{"compound": "ML BiOBr/Mo(110) interface", "method": "r2SCAN+rVV10", "unrelaxed work of adhesion [J m-2]": 0.695, "vertical separation d_z at the interface [Å]": 2.58, "work function Φ of the contact [eV]": 4.80, "vacuum level (VL) shift due to the added sheet [eV]": -0.583}
{"compound": "monolayer MoS2 on CuZn(110)", "method": "r2SCAN+rVV10", "unrelaxed work of adhesion [J m-2]": 0.660, "vertical separation d_z at the interface [Å]": 2.48, "work function Φ of the contact [eV]": 4.77, "vacuum level (VL) shift due to the added sheet [eV]": -0.0571}
{"compound": "ML SnSe/NbC(100) interface", "method": "r2SCAN+rVV10", "remark": "the sheet didn't stay whole", "unrelaxed work of adhesion [J m-2]": 0.760, "vertical separation d_z at the interface [Å]": 2.95, "work function Φ of the contact [eV]": 3.67, "vacuum level (VL) shift due to the added sheet [eV]": 0.106}
{"compound": "ML WSSe (Se side down)/Pb(111) interface", "method": "r2SCAN+rVV10", "unrelaxed work of adhesion [J m-2]": 0.384, "vertical separation d_z at the interface [Å]": 3.459, "work function Φ of the contact [eV]": 3.859, "vacuum level (VL) shift due to the added sheet [eV]": 0.906}
{"compound": "monolayer phosphorene on As(01-12)", "method": "r2SCAN+rVV10", "unrelaxed work of adhesion [J m-2]": 0.390, "vertical separation d_z at the interface [Å]": 3.338, "work function Φ of the contact [eV]": 4.586, "vacuum level (VL) shift due to the added sheet [eV]": -0.015}
{"compound": "monolayer Bi2Te3 on Pb(111)", "method": "r2SCAN+rVV10", "unrelaxed work of adhesion [J m-2]": 0.421, "vertical separation d_z at the interface [Å]": 3.273, "work function Φ of the contact [eV]": 3.835, "vacuum level (VL) shift due to the added sheet [eV]": 0.419}
{"compound": "monolayer PtSe2 on Sb(0001)", "method": "r2SCAN+rVV10", "unrelaxed work of adhesion [J m-2]": 0.282, "vertical separation d_z at the interface [Å]": 3.228, "work function Φ of the contact [eV]": 4.151, "vacuum level (VL) shift due to the added sheet [eV]": 0.385}
{"compound": "ML SnO/PdBi2 interface", "method": "r2SCAN+rVV10", "unrelaxed work of adhesion [J m-2]": 0.258, "vertical separation d_z at the interface [Å]": 3.74, "work function Φ of the contact [eV]": 3.80, "vacuum level (VL) shift due to the added sheet [eV]": -0.115}
{"compound": "ML MoS2/Ni(111) interface", "method": "r2SCAN+rVV10", "unrelaxed work of adhesion [J m-2]": 1.430, "vertical separation d_z at the interface [Å]": 2.078, "work function Φ of the contact [eV]": 5.031, "vacuum level (VL) shift due to the added sheet [eV]": -0.082}
{"compound": "ML MoSe2/1T-TaS2 interface", "method": "r2SCAN+rVV10", "unrelaxed work of adhesion [J m-2]": 0.357, "vertical separation d_z at the interface [Å]": 3.17, "work function Φ of the contact [eV]": 5.20, "vacuum level (VL) shift due to the added sheet [eV]": -0.148}